Calculated properties

Compound & Symmetry & Theory & Remark & Result \\
\hline
Na2PdPtCuAg & No. 2 & GGA-PBEsol & - & magnetic moment 0.00 μB/formula unit \\
MgHf3Zn2Al18 & No. 25 & r²SCAN & - & magnetic moment per formula unit 0.00 μB \\
Ti3B2C2 & No. 166 & r²SCAN & - & magnetic moment 0.00 μB per formula unit \\
SnTaVS6 & No. 162 & HSE12s & not the ground state & total magnetic moment per formula unit 1.36 μB \\